r²SCAN+D3(BJ)-ATM run on GaAl₃Mg₄As₄O₄ [#1] finished: relative permittivity ε_r (electronic contribution, averaged over directions) = 6.582, long-wavelength index of refraction (isotropic average) = 2.566
DFT (LDA) run on IrNaCs₂Cl₆ [#225] (remark: doubtful) finished: relative permittivity ε_r (electronic contribution, averaged over directions) = 3.356, long-wavelength index of refraction (isotropic average) = 1.832
DFT (PBEsol) run on Zn₂Rb₂OSe₂ [#12] finished: relative permittivity ε_r (electronic contribution, averaged over directions) = 4.918, long-wavelength index of refraction (isotropic average) = 2.218
DFT (PBEsol) run on Cs₂PoBr₅Cl [#107] finished: relative permittivity ε_r (electronic contribution, averaged over directions) = 3.899, long-wavelength index of refraction (isotropic average) = 1.975, double refraction (n_e − n_o) = -0.054
BLYP run on MgK₂GeO₄ [#82] finished: relative permittivity ε_r (electronic contribution, averaged over directions) = 2.730, long-wavelength index of refraction (isotropic average) = 1.652, double refraction (n_e − n_o) = -0.012
DFT (PBEsol) run on PdRb₂AsP [#11] (remark: doubtful) finished: relative permittivity ε_r (electronic contribution, averaged over directions) = 7.623, long-wavelength index of refraction (isotropic average) = 2.761
DFT (PBEsol) run on Mg₂NaCsP₂ [#99] (remark: doubtful) finished: relative permittivity ε_r (electronic contribution, averaged over directions) = 6.796, directionally averaged lattice thermal conductivity κ_L at room temperature = 1.870 W/(m·K), κ_L perpendicular to c at room temperature = 2.423 W/(m·K), lattice thermal conductivity κ_L along c at room temperature = 0.765 W/(m·K), orientation-averaged phonon thermal conductivity at room temperature for isotopically pure material = 1.881 W/(m·K), long-wavelength index of refraction (isotropic average) = 2.607
r²SCAN+D3(BJ)-ATM run on ordered AgBr₀.₇₅I₀.₂₅ [#121] finished: relative permittivity ε_r (electronic contribution, averaged over directions) = 4.159, long-wavelength index of refraction (isotropic average) = 2.039